A (110) film of Ca2PdAu (about 10 Å thick) was studied in HSE12, where its density of states within about 0.2 eV of the Fermi level equals 0.306 states/eV per atom.
Within BEEF-vdW, the Y-Au-Zn compound Y4AuZn (space group P4/mmm) is found to have a density of states within about 0.2 eV of the Fermi level of 1.587 states/eV per atom.
Within vdW-DF-cx, the Mg-In compound MgIn2 (space group R32) (remark: doubtful) is found to have a density of states within about 0.2 eV of the Fermi level of 0.388 states/eV per atom.
Pb4HgS4Te (space group I4/m) was studied in revTPSS, where its density of states within about 0.2 eV of the Fermi level equals 0.148 states/eV per atom.
the Ir-Ni compound Ir2Ni (space group P-3m1) (-1.5% equibiaxial strain in (11-20)) was studied in vdW-DF2, where its density of states within about 0.2 eV of the Fermi level equals 1.229 states/eV per atom and its mean Fermi velocity equals 4.185 10⁵ m/s.
Fe3IrN (space group Pm-3m) was studied in DFT (r2SCAN), where its density of states within about 0.2 eV of the Fermi level equals 0.702 states/eV per atom, its spin polarisation near the Fermi level equals -71.48 % and its largest spin moment on one atom equals 2.862 μB.
Within hybrid DFT (HSE06), magnesium copper zinc oxide (Mg2CuZnO4) (space group Pmm2) is found to have a density of states within about 0.2 eV of the Fermi level of 0.073 states/eV per atom.
the Ti-Ni-Co compound TiNiCo4 (space group F-43m) was studied in DFT (LDA), where its density of states within about 0.2 eV of the Fermi level equals 1.715 states/eV per atom, its spin polarisation near the Fermi level equals -67.45 % and its largest spin moment on one atom equals 1.202 μB.
Within DFT-PBEsol, the (11-20) surface of Sc2N (space group P63mc) (4.8 Å film) is found to have a density of states within about 0.2 eV of the Fermi level of 1.232 states/eV per atom.
Mg2AlSi2 (space group Immm) (+0.8% uniaxial strain along [010]) was studied in N12-SX, where its density of states within about 0.2 eV of the Fermi level equals 0.275 states/eV per atom.
Within AM05, yttrium aluminum silicide (YAlSi) (space group Cmcm) is found to have a density of states within about 0.2 eV of the Fermi level of 0.338 states/eV per atom.
BaMgAgGa (space group R3m) was studied in DFT (LDA), where its density of states within about 0.2 eV of the Fermi level equals 0.640 states/eV per atom and its mean Fermi velocity equals 3.601 10⁵ m/s.